{"formula": "rhombohedral Li2ScIO6", "sg": "R3", "case": "H in an interstitial position, atomic chemical potentials pinned by the products of host decomposition", "xc": "r²SCAN with HSE06 band edges", "defect formation energy ΔHD,q (q = +1, EF = EV) [eV]": -1.52, "defect formation energy ΔHD,q (q = 0, EF = EV) [eV]": 1.93, "defect formation energy ΔHD,q (q = -1, EF = EV) [eV]": 5.10}
{"formula": "triclinic Y3CuO6", "sg": "P-1", "case": "interstitial O, atomic chemical potentials pinned by the products of host decomposition", "xc": "r²SCAN with HSE06 band edges", "remark": "further charges may be stable", "defect formation energy ΔHD,q (q = 0, EF = EV) [eV]": 0.95, "defect formation energy ΔHD,q (q = -1, EF = EV) [eV]": 2.72, "defect formation energy ΔHD,q (q = -2, EF = EV) [eV]": 4.72}
{"formula": "monoclinic yttrium cyanamide", "sg": "C2/m", "case": "O on the N site, Wyckoff 4i, x = 0.01, y = 0, z = 0.24, at equilibrium with the decomposition phases", "xc": "r²SCAN with HSE06 band edges", "defect formation energy ΔHD,q (q = +1, EF = EV) [eV]": 0.27, "defect formation energy ΔHD,q (q = 0, EF = EV) [eV]": 3.37, "defect formation energy ΔHD,q (q = -1, EF = EV) [eV]": 6.09}
{"formula": "monoclinic C2H4K2N2O5", "sg": "P2_1/c", "case": "O monovacancy, 4e (0.27, 0.54, 0.21), μi from equilibrium with the host's decomposition phases", "xc": "r²SCAN+rVV10 with HSE06 band edges", "remark": "Its formation energy is below zero at every Fermi level, so either the crystal takes up this defect in bulk, or a competing phase that would limit it isn't listed", "defect formation energy ΔHD,q (q = +1, EF = EV) [eV]": -0.93, "defect formation energy ΔHD,q (q = 0, EF = EV) [eV]": -1.17}
{"formula": "orthorhombic Cd2ZnSe3", "sg": "Imm2", "case": "Cd-on-Zn antisite defect, under the most favorable growth conditions for the defect", "xc": "r²SCAN+rVV10 with HSE06 band edges", "defect formation energy ΔHD,q (q = 0, EF = EV) [eV]": 0.02}
{"formula": "rhombohedral SiAsTe3", "sg": "R-3", "case": "O on the Te site, under the most favorable growth conditions for the defect", "xc": "r²SCAN+rVV10 with HSE06 band edges", "remark": "further charges may be stable", "defect formation energy ΔHD,q (q = 0, EF = EV) [eV]": 2.61, "defect formation energy ΔHD,q (q = -2, EF = EV) [eV]": 4.12}
{"formula": "Mg4TeSe3", "sg": "R3m", "case": "Mn on Mg's site, site 3a at 0 0 0, in the growth that favours it most", "xc": "r²SCAN+rVV10 with HSE06 band edges", "defect formation energy ΔHD,q (q = -1, EF = EV) [eV]": 3.14}
{"formula": "CaTe2O5", "sg": "P21/c", "case": "C on O's site, site 4e at 0.48 0.61 0.09, in the growth that favours it most", "xc": "r²SCAN with HSE06 band edges", "remark": "further charges may be stable", "defect formation energy ΔHD,q (q = +1, EF = EV) [eV]": 2.55, "defect formation energy ΔHD,q (q = 0, EF = EV) [eV]": 5.21, "defect formation energy ΔHD,q (q = -1, EF = EV) [eV]": 8.44}
{"formula": "orthorhombic KNaTe", "sg": "Pnma", "case": "interstitial Te, under the most favorable growth conditions for the defect", "xc": "r²SCAN+rVV10 with HSE06 band edges", "defect formation energy ΔHD,q (q = +2, EF = EV) [eV]": 0.90, "defect formation energy ΔHD,q (q = +1, EF = EV) [eV]": 0.94, "defect formation energy ΔHD,q (q = 0, EF = EV) [eV]": 1.38, "defect formation energy ΔHD,q (q = -1, EF = EV) [eV]": 4.16, "defect formation energy ΔHD,q (q = -2, EF = EV) [eV]": 6.51}
{"formula": "tetragonal Cd2OSe", "sg": "I-42d", "case": "Cd monovacancy, under the most favorable growth conditions for the defect", "xc": "r²SCAN with HSE06 band edges", "remark": "further charges may be stable", "defect formation energy ΔHD,q (q = +4, EF = EV) [eV]": 0.34, "defect formation energy ΔHD,q (q = +3, EF = EV) [eV]": 0.78, "defect formation energy ΔHD,q (q = +2, EF = EV) [eV]": 0.68, "defect formation energy ΔHD,q (q = 0, EF = EV) [eV]": 2.15, "defect formation energy ΔHD,q (q = -1, EF = EV) [eV]": 3.35, "defect formation energy ΔHD,q (q = -2, EF = EV) [eV]": 4.39}
{"formula": "monoclinic Y4GeTe4", "sg": "C2/m", "case": "F on the Te site, 4i, frac. coords. 0.4 0 0.6, growth conditions minimizing the defect's E_form", "xc": "r²SCAN+rVV10 with HSE06 band edges", "defect formation energy ΔHD,q (q = +1, EF = EV) [eV]": 0.83, "defect formation energy ΔHD,q (q = 0, EF = EV) [eV]": 1.00}
{"formula": "orthorhombic calcium selenogallate", "sg": "Fddd", "case": "Ga-on-Se antisite defect, Wyckoff position 32h (0.0, 0.09, 0.25), at the chemical potential limit most favourable to the defect", "xc": "r²SCAN with HSE06 band edges", "remark": "further charges may be stable", "defect formation energy ΔHD,q (q = -3, EF = EV) [eV]": 10.52}